Computed values

Within r2SCAN+rVV10, CuGaSiSe4 (space group I-4) is found to have a net magnetization of 0.00 μB/atom.
CoSi₃P₃ (space group #8) was studied in r2SCAN meta-GGA, where its net magnetization equals 0.00 μB/atom.
MnTe (space group P21/m) was studied in r2SCAN+rVV10, where its net magnetization equals 0.00 μB/atom.
CsDyZnTe₃ (space group #63) was studied in r2SCAN meta-GGA (remark: 4f moments left out), where its net magnetization equals 0.00 μB/atom.
Within r2SCAN meta-GGA, La₃Ag₂In (space group #123) is found to have a net magnetization of 0.00 μB/atom.
In experiments on unstrained U3Sb4 (Th3P4 type, I-43d), the saturation moment per atom is 0.669 μB. Within MS1, Th3P4-type U₃Sb₄ (+2.4% (111) biaxial strain) is found to have a net magnetization of 0.94 μB/atom.
the Al₂V₂O₇ (001) surface (space group #15) (thickness t = 9.7 Å) was studied in r2SCAN meta-GGA, where its net magnetization equals 0.18 μB/atom.
Ta₂RhAuCo₂Cd₂ (space group #115) was studied in BEEF-vdW, where its net magnetization equals 0.15 μB/atom.
CrB-type VB (space group Cmcm) was studied in r2SCAN meta-GGA, where its net magnetization equals 0.00 μB/atom.
RaF2 (space group Fm-3m) was studied in PBE0, where its net magnetization equals 0.00 μB/atom.
Rb₂ScPaSe₄ (space group #10) was studied in r2SCAN+rVV10, where its net magnetization equals 0.00 μB/atom.
CaFeSn₃ (space group #107) was studied in r2SCAN meta-GGA, where its net magnetization equals 0.36 μB/atom.
the Mg₂MnGaN₄ (010) surface (space group #31) (thickness t = 11.4 Å) was studied in DFT (PBEsol), where its net magnetization equals 0.25 μB/atom.
Sr₂RhPtN (space group #123) was studied in r2SCAN meta-GGA, where its net magnetization equals 0.00 μB/atom.
Within r2SCAN meta-GGA, BiSn₂O₆ (space group #136) is found to have a net magnetization of 0.00 μB/atom.
Ba₂FePbS₆ (space group #123) was studied in r2SCAN meta-GGA, where its net magnetization equals 0.40 μB/atom.
layered trirutile LiNbMoO₆ was studied in r2SCANh, where its net magnetization equals 0.00 μB/atom.
Within r2SCAN meta-GGA, ordered ZnSnSb₀.₅P₁.₅ (space group #17) is found to have a net magnetization of 0.00 μB/atom.
Within r2SCAN-L, CsCoS₂ (space group #71) is found to have a net magnetization of 0.87 μB/atom.
Within r2SCAN+U, wurtzite manganese monoxide is found to have a net magnetization of 0.00 μB/atom.
Within r2SCAN meta-GGA, KCoTiSe3 (space group P21/m) is found to have a net magnetization of 0.00 μB/atom.
Within r2SCAN meta-GGA, La₂Co₂Al₂C (space group #12) is found to have a net magnetization of 0.00 μB/atom.
Within r2SCAN+rVV10, Cs₂MnTiS₄ (space group #70) is found to have a net magnetization of 0.00 μB/atom.
Within r2SCAN meta-GGA, Ba₂₄Zr₂TaMoO₃₂ (space group #123) (remark: the magnetic order is undecided) is found to have a net magnetization of 0.05 μB/atom.
Within r2SCAN meta-GGA, PbIrO₄ (space group #1) (remark: the magnetic order is undecided) is found to have a net magnetization of 0.24 μB/atom.
A (100) film of BaTiNiAs2 (about 12 Å thick, with Ta for the outermost Ti) was studied in DFT (PBEsol), where its net magnetization equals 0.08 μB/atom.
Within HSE06 hybrid DFT, U₃ReO₁₂ (space group #229) (+0.75% (110) biaxial strain) is found to have a net magnetization of 0.06 μB/atom.
Within r2SCAN meta-GGA, BaHgGe₂O₆ (space group #1) is found to have a net magnetization of 0.00 μB/atom.
Within r2SCAN meta-GGA, BeAl₂SiN₄ (space group #7) is found to have a net magnetization of 0.00 μB/atom.
In the lab, VCoSb (C1_b half-Heusler, F-43m) at ambient pressure shows a saturation moment per atom of 0.06 μB. Within DFT-LDA, VCoSb (space group F-43m) (at 2.5 GPa) is found to have a net magnetization of 0.33 μB/atom.
Within r2SCAN meta-GGA, Ag₃O₂(SeO₄) (space group #36) is found to have a net magnetization of 0.00 μB/atom.
Cu₂AlF₆ (space group #58) was studied in r2SCAN meta-GGA, where its net magnetization equals 0.11 μB/atom.